First-principles data

[rev-vdW-DF2] α-quartz-type BeF2: cell volume V = 100.2 Å³, number of atoms in the cell = 9, volume per atom = 11.13 Å³
[MACE-MPA-0+D3(BJ) (machine-learned potential)] SnSe5 in C2/m: conventional cell volume = 301.4 Å³, number of formula units Z = 2
[r2SCAN+rVV10] K3NaV2O7 in C2/m: unit-cell volume = 406.6 Å³, number of formula units Z = 2
[r2SCAN+rVV10] Cu2ILa2 in P-6m2: conventional cell volume (5 atoms) = 135.4 Å³, volume per atom = 27.09 Å³
[r2SCAN] Hf4SbC2As in P-6m2: unit-cell volume = 132.5 Å³, number of formula units Z = 1
[MACE-MPA-0 (machine-learned potential)] CdS5SeZn5 in P3m1: cell volume V (Z = 1) = 261.1 Å³
[PBEsol] AsCoSc2 in Amm2: volume of the unit cell (Z = 2) = 134.8 Å³
[r2SCAN+D3(BJ)-ATM] Ag2HgS3SeSi in Cm: cell volume V = 364.4 Å³, number of atoms in the cell = 16
[r2SCAN] Hf5In in Cmmm: unit-cell volume (Z = 2) = 263.5 Å³
[HSEsol] Al2InMg3Y6 in Immm: unit cell volume (Z = 2) = 594.0 Å³
[LDA] fluorite-type AuIn2: unit cell volume = 274.9 Å³, number of formula units Z = 4
[rVV10] Li2TeI6 in R-3: volume of the conventional unit cell (hexagonal axes, Z = 3) = 943.2 Å³
[r2SCAN] GaLi2Pt in P63/mmc: cell volume (8 atoms) = 125.6 Å³
[r2SCAN] CdCu4Zr3 in P4/mmm: conventional cell volume = 134.6 Å³, number of atoms in the cell = 8
[MACE-MPA-0 (machine-learned potential)] Ge4Te3S in Pm-3m: unit cell volume = 204.3 Å³, number of formula units Z = 1, volume per atom = 25.54 Å³
[PBEsol] SrAgSn in P-62m: unit-cell volume = 232.4 Å³, number of formula units Z = 3, volume per atom = 25.82 Å³
[r2SCAN+rVV10] S5SeSnZr2 in P3m1: cell volume (Z = 1) = 210.0 Å³, volume per atom = 23.33 Å³
[vdW-DF-cx] AlGa2InTe4 in P3m1: unit cell volume (16 atoms) = 502.7 Å³
[PBE] Tm3Sc4S8 in R-3m: cell volume (hexagonal axes) = 896.4 Å³, number of atoms in the cell = 45
[HISS] Sn5GeSi4 in Imm2: unit cell volume (20 atoms) = 536.9 Å³
[r2SCAN] FO4ThV in Cmce: cell volume V = 911.7 Å³, number of formula units Z = 8
[PBEsol] Mg2NiS4 in Imma: volume of the unit cell (Z = 4) = 518.9 Å³
[MS-PBEl] BeO in F-43m: cell volume V (Z = 4) = 55.96 Å³
[MS-PBEl] Cd8Ni3Pd in Pm-3m: volume of the unit cell = 237.5 Å³, number of formula units Z = 1, volume per atom = 19.79 Å³